Simulation summary

Al5N2As3 in R3m was studied in optB88-vdW, where its unit cell volume (hexagonal axes) equals 546.7 Å³ and its number of atoms in the cell equals 30.

Within r2SCAN meta-GGA, NaTlP2O6 in C2/c is found to have a unit cell volume of 596.4 Å³ and a number of formula units Z of 4.